Computed values

| Compound | Space group | Case | Theory | Remark | Result |
|---|---|---|---|---|---|
| beta-selenium dioxide | - | Fe atom occupying a Se lattice site (FeSe) (site 2 of 2), 1 in 8 | PBEsol+SOC | - | net spin moment of the cell 3.998 μB; largest spin moment on one atom 2.942 μB; largest orbital moment on one atom, in size 0.006 μB |
| OsKOBr₄ | - | Sr atom occupying a K lattice site (SrK) in a sheet, 1 in 4 | GGA-PBEsol | doubtful: the cells may be in different spin or electronic states, so their differences needn't come from the stated change | net spin moment of the cell 0.000 μB |
| rhombohedral LaGaO3 | R-3c | Pb substituting for Ga, 1 in 8 | r²SCAN | - | net spin moment of the cell 1 μB; largest spin moment on one atom 0.209 μB |
| Al₂Ca₂Se₅ | P-3m1 | P atom occupying a Se lattice site (PSe) (6-fold site), 1 in 20 | rev-vdW-DF2 | doubtful: the moment doesn't fit the electron count, so bands are partly filled on this k-mesh | net spin moment of the cell 0.556 μB; largest spin moment on one atom 0.138 μB |
| CrSeI | P2₁/m | S atom occupying a Se lattice site (SSe), 1 in 8 | LDA | - | net spin moment of the cell 24 μB; largest spin moment on one atom 3.323 μB |
| B3 beryllium sulfide | - | Br atom occupying a S lattice site (BrS), 6.25% Br | GGA-PBEsol | doubtful | net spin moment of the cell 0.109 μB; largest spin moment on one atom 0.003 μB |
| 6H-ZnS | P63mc | Re substituting for Zn (site 1 of 3), 1 in 18 | r²SCAN | - | net spin moment of the cell 1 μB; largest spin moment on one atom 0.577 μB |
| scandium aluminate perovskite | - | Se atom occupying an Al lattice site (SeAl), 1 in 8 | r2SCAN+rVV10 | - | net spin moment of the cell 1 μB; largest spin moment on one atom 0.293 μB |
| FeCsF₄ | P4/nmm | neutral Fe vacancy (VFe), 24-atom cell | GGA-PBEsol | not the ground state | net spin moment of the cell 13.98 μB; largest spin moment on one atom 4.137 μB |
| Rb2PdH4 | I4/mmm | Ba substituting for Rb, 1 in 8 | LDA | doubtful | net spin moment of the cell 0.000 μB; largest spin moment on one atom 0.000 μB |
| ordered In₀.₇₅Al₀.₂₅N | P3m1 | Sn atom occupying an Al lattice site (SnAl) (site 2 of 2), 25% Sn | GGA-PBEsol | doubtful | net spin moment of the cell 0.118 μB; largest spin moment on one atom 0.023 μB |
| ZnKRbGe | Amm2 | Pb atom occupying a K lattice site (PbK), 1 in 8 | GGA-PBEsol | doubtful | net spin moment of the cell 0.499 μB; largest spin moment on one atom 0.108 μB |
| Zn2VO4 | Imma | Li substituting for Zn (4-fold site), 1 in 8 | LDA+U | - | net spin moment of the cell 3 μB; largest spin moment on one atom 0.939 μB |
| ordered Hf₀.₂Zr₀.₈Se₂ | C2/m | neutral Se vacancy (VSe) (site 3 of 5), 30-atom cell | r2SCAN+D3(BJ) | doubtful: the moment doesn't fit the electron count, so bands are partly filled on this k-mesh | net spin moment of the cell 1.098 μB; largest spin moment on one atom 0.280 μB |
| K₃H₂F | I4/mmm | neutral K vacancy (VK) (next to 4 F and 2 H), 30-atom cell | r2SCAN+rVV10 | - | net spin moment of the cell 1 μB; largest spin moment on one atom 0.181 μB |
| HfCrCN | P3m1 | neutral Hf vacancy (VHf) (next to 3 C and 3 N), 48-atom cell | HSE | - | net spin moment of the cell 31.29 μB; largest spin moment on one atom 2.666 μB |